Within r2SCAN and r2SCAN+rVV10, Ba4GeSiS8 in Pmc21 (remark: signs depend on the cell's orientation) is found to have an electrons' part of the Pockels coefficient (r42) of -0.13 pm/V, an electrons' part of the Pockels coefficient (r51) of 0.12 pm/V, an electrons' part of the Pockels coefficient (r23) of -0.14 pm/V, an electrons' part of the Pockels coefficient (r13) of 0.11 pm/V and an electrons' part of the Pockels coefficient (r33) of 0.14 pm/V.
Within r2SCAN+rVV10, Pm-3m LaCd(111) on Cmc21 Si2N2O(100) is found to have a shortest distance across of 2.38 Å.
rhombohedral ScAsSe<sub>3</sub> in No. 160 (temperature: 300) was studied in r2SCAN+rVV10, where its lattice thermal conductivity in its best direction at 300 K by the Boltzmann equation in r2SCAN equals 2.84 W/(m K), its mean lattice thermal conductivity with one isotope of each element at 300 K by the Boltzmann equation in r2SCAN equals 2.21 W/(m K), its share of the heat-carrying phonons' scattering that is by four-phonon collisions at 300 K by the Boltzmann equation in r2SCAN equals 10.0 %, its free path beyond which half of the heat is carried at 300 K by the Boltzmann equation in r2SCAN equals 22.0 nm, its lattice thermal conductivity along a at 300 K by the Boltzmann equation in r2SCAN equals 2.84 W/(m K) and its lattice thermal conductivity along b at 300 K by the Boltzmann equation in r2SCAN equals 2.84 W/(m K).
Within hybrid DFT (HSE06), hexagonal BaV<sub>2</sub>O<sub>2</sub>F<sub>8</sub> in No. 168 (without spin polarization) is found to have a formation energy of -3.15 eV per atom.
Within DFT (r2SCAN), Sr2Pt3AuSb4 in P-4m2 is found to have an interband ε2 (3 eV) of 9.3 and an interband ε2 (5 eV) of 7.5.
Within a dielectric-dependent hybrid with spin–orbit coupling, a SrSn<sub>0.75</sub>Zr<sub>0.25</sub>O<sub>3</sub>/LaIn<sub>0.25</sub>Al<sub>0.75</sub>O<sub>3</sub> heterostructure on KTaO<sub>3</sub>(001) is found to have a hole barrier from the first layer into the second of -0.753 eV, a computed first layer's gap of 5.602 eV and a computed second layer's gap of 6.165 eV.
Within MACE-MPA-0 (machine-learned potential), ZrGe2O6 in Cm (remark: doubtful) is found to have a lowest optical phonon at the zone centre (negative if imaginary) of 69.77 cm⁻¹.
V4InAlC2 in P-6m2 was studied in DFT (r2SCAN), where its density of states within about 0.2 eV of the Fermi level equals 0.609 states/eV per atom.